DFT results

DFT (PBE) run on Si2GeO6 (C2) finished: unit cell volume (Z = 2) = 245.2 Å³
r2SCAN+U run on triclinic K2Cu3Ge5O14 (P-1, no. 2) finished: unit cell volume (Z = 1) = 325.0 Å³
PET-OMat-S (machine-learned potential) run on tetragonal B4SbAs2P (P-42m, no. 111) finished: unit cell volume = 115.5 Å³, number of formula units Z = 1, volume per atom = 14.43 Å³
DFT (r2SCAN) run on SiO2 (Fddd) finished: unit cell volume = 655.4 Å³, number of atoms in the cell = 48
PET-OMat-S+D3(BJ) (machine-learned potential) run on AgAuS (Cmcm) finished: unit cell volume = 236.3 Å³, number of formula units Z = 4
MACE-MPA-0 (machine-learned potential) run on monoclinic Ba2TiO2S2 (P2_1/m, no. 11) finished: unit cell volume = 341.3 Å³, number of formula units Z = 2, volume per atom = 24.38 Å³
SevenNet-l3i5 (machine-learned potential) run on rhombohedral MgTiCl6 (R-3, no. 148) finished: unit cell volume (hexagonal axes, Z = 3) = 565.3 Å³
DFT (LDA) run on tetragonal Y4SiGeS2 (I-4m2, no. 119) finished: unit cell volume = 349.0 Å³, number of formula units Z = 2
PBE+D3 run on rhombohedral ordered Sn1.5Ge1.5N4 (R3, no. 146) finished: unit cell volume (hexagonal axes) = 563.1 Å³, number of atoms in the cell = 42
DFT (r2SCAN) run on orthorhombic Ca2HfO4 (Pbam, no. 55) finished: unit cell volume (Z = 2) = 183.4 Å³
DFT (PBEsol) run on KScSSe (P3m1) finished: unit cell volume = 103.7 Å³, number of formula units Z = 1
DFT (PBEsol) run on orthorhombic Cs2Rb2AuBr3 (Cmmm, no. 65) finished: unit cell volume = 693.9 Å³, number of atoms in the cell = 16
LAK run on trigonal Rb2AgRhH6 (P-3m1, no. 164) finished: unit cell volume (10 atoms) = 167.7 Å³
DFT (r2SCAN) run on hexagonal DyCuSn (P6_3mc, no. 186) finished: unit cell volume = 127.7 Å³, number of atoms in the cell = 6, volume per atom = 21.29 Å³
r2SCAN-L run on hexagonal niobium diboride (NbB2) (P6_3/mmc, no. 194) finished: unit cell volume = 118.5 Å³, number of atoms in the cell = 12
DFT (r2SCAN) run on YRu2CP (Cmcm) finished: unit cell volume = 291.2 Å³, number of atoms in the cell = 20, volume per atom = 14.56 Å³
DFT (PBEsol) run on monoclinic YInSi2O7 (C2, no. 5) finished: unit cell volume (22 atoms) = 274.3 Å³, volume per atom = 12.47 Å³
r2SCAN+D3 run on orthorhombic KBi2CuS4 (Cmc2_1, no. 36) finished: unit cell volume = 769.9 Å³, number of formula units Z = 4
DFT (r2SCAN) run on tetragonal Hf5AuZn4 (P4/mmm, no. 123) finished: unit cell volume (10 atoms) = 179.8 Å³
PET-MAD-S 1.6 (machine-learned potential) run on rhombohedral ordered CdS0.5Se0.5 (R-3m, no. 166) finished: unit cell volume (hexagonal axes) = 258.3 Å³, number of atoms in the cell = 12, volume per atom = 21.52 Å³
MS-PBEl run on hexagonal HfSe (P-6m2, no. 187) finished: unit cell volume = 38.18 Å³, number of atoms in the cell = 2, volume per atom = 19.09 Å³
PBE+D3(BJ) run on orthorhombic selenium (Se) (Pbam, no. 55) finished: unit cell volume (4 atoms) = 93.20 Å³
vdW-DF3-opt2 run on PdSb2 (Pnnm) finished: unit cell volume = 144.5 Å³, number of formula units Z = 2, volume per atom = 24.08 Å³
r2SCAN+rVV10 run on frohbergite (iron ditelluride) finished: unit cell volume = 125.5 Å³, number of formula units Z = 2